First-principles data

Within DFT (PBEsol), PbSc (Pnma) is found to have a unit cell volume (8 atoms) of 196.3 Å³ and a volume per atom of 24.53 Å³.
Within DFT (PBE), Y2YbBaO5 (Cmcm) is found to have a volume of the unit cell (Z = 4) of 566.3 Å³.
Within DFT (PBEsol), Fe2CoAg (Pmmm) is found to have a unit cell volume (Z = 1) of 50.19 Å³.
Ir2OsFeMn6 (I41md) was studied in DFT (r2SCAN), where its conventional cell volume equals 540.4 Å³ and its number of formula units Z equals 4.
CuBe2AlSe4 (I-4) was studied in r2SCANh, where its unit cell volume equals 307.5 Å³ and its number of formula units Z equals 2.
Within r2SCAN+rVV10, HfBr3 (P63/mcm) is found to have a conventional cell volume of 238.8 Å³, a number of formula units Z of 2 and a volume per atom of 29.85 Å³.
Within r2SCAN+rVV10, MgH2SO4F2 (C2/c) is found to have a unit cell volume of 454.8 Å³ and a number of formula units Z of 4.
AlPd3 (Fm-3m) was studied in DFT (PBEsol), where its volume of the conventional unit cell (Z = 4) equals 230.6 Å³.
Within DFT (PBE), SnMgSe2 (P4/mmm) is found to have a volume of the conventional unit cell of 99.00 Å³ and a number of formula units Z of 1.
beta-V2O5 was studied in SCAN+rVV10, where its cell volume (Z = 2) equals 154.7 Å³ and its volume per atom equals 11.05 Å³.
Within HISS, ZnMgCo4Sc2 (Amm2) is found to have a cell volume of 212.9 Å³ and a number of formula units Z of 2.
CoBaO2 (P3121) was studied in r2SCAN+U, where its unit cell volume equals 202.0 Å³ and its number of formula units Z equals 3.
Within DFT (PBE), PtHfSi2 (Pmn21) is found to have a conventional cell volume (Z = 2) of 125.4 Å³.
Within r2SCAN+U, KIn2NpI6 (R3) is found to have a unit cell volume (hexagonal axes) of 1448 Å³, a number of atoms in the cell of 30 and a volume per atom of 48.25 Å³.
SnGe2 (Imm2) was studied in PET-OMat-S (machine-learned potential), where its unit cell volume (12 atoms) equals 335.0 Å³.
Be2Cs2PAs (P-6m2) was studied in rSCAN, where its cell volume V equals 152.6 Å³ and its number of formula units Z equals 1.
RuCoNiAl3 (P4mm) was studied in DFT (PBEsol), where its unit cell volume equals 72.73 Å³ and its number of formula units Z equals 1.
Tc3Mn2O8 (R3m) was studied in r2SCAN+U, where its unit-cell volume (hexagonal axes) equals 460.2 Å³ and its number of atoms in the cell equals 39.
Within rSCAN, O3-NaScO2 (R-3m) is found to have a conventional cell volume (hexagonal axes, 12 atoms) of 139.3 Å³ and a volume per atom of 11.61 Å³.
Within r2SCAN+rVV10, V2ZrSeS5 (Cm) is found to have a unit cell volume (Z = 2) of 356.5 Å³.
Within OFR2, AgTa (Pm-3m) is found to have a cell volume (2 atoms) of 34.57 Å³.
Cu4Rb5O9 (Immm) was studied in DFT (r2SCAN), where its unit cell volume equals 717.5 Å³ and its number of formula units Z equals 2.
NbTaTi2O8 (C222) was studied in DFT (PBE), where its unit cell volume equals 302.9 Å³, its number of formula units Z equals 2 and its volume per atom equals 12.62 Å³.
Zn2RbCsSb2 (P-3m1) was studied in DFT (PBEsol), where its volume of the conventional unit cell equals 202.1 Å³ and its number of formula units Z equals 1.
Within r2SCAN+U, WGdRa2O6 (I4/mmm) is found to have a conventional cell volume of 314.4 Å³ and a number of formula units Z of 2.
Within PET-OMat-S (machine-learned potential), MgPd5 (C2/m) is found to have a conventional cell volume (Z = 2) of 186.1 Å³.
IrHf3Zr2 (R-3m) was studied in hybrid DFT (HSE06), where its cell volume (hexagonal axes) equals 384.3 Å³ and its number of formula units Z equals 3.
Ta2ZrV2N5 (P3m1) was studied in AM05, where its cell volume V (10 atoms) equals 100.1 Å³.
AlInS3 (C2/m) was studied in BEEF-vdW, where its unit cell volume (20 atoms) equals 505.0 Å³ and its volume per atom equals 25.25 Å³.
Sc5RhPd4 (P4/mmm) was studied in DFT (PBEsol), where its volume of the conventional unit cell equals 171.9 Å³ and its number of atoms in the cell equals 10.
HfSi3O8 (R3m) was studied in DFT (LDA), where its unit cell volume (hexagonal axes) equals 701.8 Å³, its number of formula units Z equals 3 and its volume per atom equals 19.50 Å³.
GaCuPdHf (F-43m) was studied in DFT (PBEsol), where its cell volume (16 atoms) equals 243.1 Å³.